DFT results

Task: estimate the PBEsol result for MgCd2Zn3O6 (space group R3).
Answer: cell volume V (hexagonal axes) 471.9 Å³ and number of formula units Z 3

Q: What does r2SCAN give for Pt2Pb3Se2Te3 (space group R3m)?
A: The unit cell volume (hexagonal axes, 30 atoms) is 797.7 Å³.

Q: What does PBEsol give for TaN (space group P6₃mc)?
A: The unit-cell volume is 51.09 Å³ and the number of atoms in the cell is 4.

Q: What does PBE give for Ta₆ZrSiC₄ (space group P6̄m2)?
A: The volume of the unit cell (12 atoms) is 165.4 Å³.